Simulation summary

| formula | space group | method | remark | result | expt. |
|---|---|---|---|---|---|
| MgMn₃O₇ | R3̄, no. 148 | HSE06 | - | largest absolute integrated magnetization in any Mn atomic sphere 2.62 Bohr magnetons | - |
| Mo₂B/Ge(001) Schottky junction | - | r2SCAN | - | γ_int 1.54 J/m^2 | - |
| Co₃Pt₄Cu₅ | P3m1, no. 156 | PBEsol | - | net magnetic moment μ 0.47 μB/atom | - |
| Mn₂RuSn | I4̄m2, no. 119 | r2SCAN | - | ⟨q_Bader⟩(Mn) 0.49 e; ⟨q_Bader⟩(Ru) -0.91 e; ⟨q_Bader⟩(Sn) -0.08 e | - |
| Cs₂MnP₂O₇ | Pnma, no. 62 | r2SCAN+U | - | net magnetic moment μ 0.00 μB/atom | - |
| K₆I₅Br | C2/m, no. 12 | HSE06 | - | calculated direct band gap 5.02 eV; calculated SOC-corrected band gap 4.69 eV; calculated minimum direct band gap with spin-orbit coupling 4.69 eV | - |
| Ti3Pd on amorphous Al2O3 | - | r2SCAN | a learned potential made the glass | work function of the separated electrode 3.58 eV; unrelaxed work of separation 3.42 J/m^2 | - |
| AlPO₄ | P2₁, no. 4 | r2SCAN | - | shear modulus of elasticity 19.9 GPa; E-modulus 43.0 GPa; Poisson's ratio σ 0.08; density 2.20 g/cm3; B 15.6 GPa; Ranganathan–Ostoja-Starzewski anisotropy index 1.2 | AlPO4 (berlinite, P3121): bulk modulus = 36 GPa (single crystal, isothermal, pressure derivative assumed 4, static compression); AlPO4 (phase not stated): density = 2.56 g/cm³ (296 K); AlPO4 (α-quartz type, P3121): shear modulus = 33.02 GPa (298 K, Hill average from single-crystal constants, ultrasonic pulse), Poisson's ratio = 0.09 (298 K, Hill average from single-crystal constants, ultrasonic pulse) |